First-principles data

At the DFT-PBEsol level, Al₃MoTi₂Sc₂ [F222] shows an alloy formation enthalpy from the I4/mmm parent compounds Sc₄MoAl₃ and Ti₄MoAl₃ of 14.35 meV/atom.